Compound & Space group & Method & Remark & K$_{0}$ [GPa] & experiment \\
\hline
CaY$_{4}$AgAlBi & Fmmm & PBEsol & - & 56 & - \\
BaCaLa2Ir & P4/mmm & PET-OMAD-S (machine-learned potential) & - & 36 & - \\
Co$_{2}$NiGa & P4/mmm & PBEsol & doubtful: the cell is unstable against strain in DFT & 207 & - \\
Ta$_{2}$Nb$_{9}$ & C2/m & r2SCAN & - & 180 & - \\
Y2MgZn2 & Cmmm & r2SCAN & - & 56 & - \\
PbMo$_{6}$Se$_{8}$ Chevrel phase & - & r2SCAN & - & 63 & - \\
Ta8Ru3Zn & P4/mmm & MACE-MPA-0 (machine-learned potential) & - & 229 & - \\
BaPbF$_{6}$ & R$\bar{3}$m & r2SCAN & - & 54 & - \\
TiMoN & P4/nmm & r2SCAN & - & 260 & - \\
Sr$_{2}$MgFeO$_{6}$ & Fm$\bar{3}$m & r2SCAN+U & - & 140 & - \\
LaIr3Si2 & Imma & r2SCAN & - & 207 & - \\
Sr$_{2}$AgIn$_{6}$ & P$\bar{3}$m1 & r2SCAN & - & 44 & - \\
Co(CH$_{4}$N$_{2}$S)$_{2}$(SCN)$_{2}$ & P$\bar{1}$ & r2SCAN+rVV10 & - & 23 & - \\
Hf$_{2}$VCo$_{3}$ & R$\bar{3}$m & r2SCAN & - & 200 & - \\
ScRuRhSb & F$\bar{4}$3m & r2SCAN & - & 180 & - \\
BaB2O4 & Pbcn & r2SCAN & - & 66 & BaB2O4 (β, R3): bulk modulus = 60.6 GPa \\
PrFeSi & P4/nmm & r2SCAN & - & 74 & - \\
ScAgSe2 & P3m1 & PBEsol & - & 68 & - \\
SrPb$_{4}$Se$_{5}$ & Immm & HSE06 & - & 49 & - \\
FeIr$_{2}$ & Immm & r2SCAN & - & 279 & - \\
Re$_{3}$P & I$\bar{4}$ & SevenNet-l3i5 (machine-learned potential) & - & 262 & - \\
SrNi2P2 & I4/mmm & PBEsol & - & 65 & - \\
LiCo$_{2}$O$_{4}$ & C2/c & r2SCAN+U & - & 162 & - \\
C15 SmRh$_{2}$ & - & r2SCAN & - & 161 & - \\
LiMgAlH6 & P321 & r2SCAN & - & 48 & - \\
Lu2Mo2C3 & C2/m & r2SCAN & - & 173 & - \\
Ta$_{2}$NbMo$_{8}$ & C2/m & r2SCAN & - & 252 & - \\
Sr$_{2}$AlGe$_{3}$ & Pnma & r2SCAN & - & 48 & - \\
Hf3Cr2Ga6 & Pmmn & r2SCAN & - & 112 & - \\
Y4PtAg3 & Pmm2 & r2SCAN & - & 76 & - \\
K2RuNb3O11 & P1 & r2SCAN & - & 155 & - \\
Ba$_{5}$Sc$_{2}$Hf$_{2}$O$_{11}$F$_{2}$ & I4/mmm & r2SCAN & - & 123 & - \\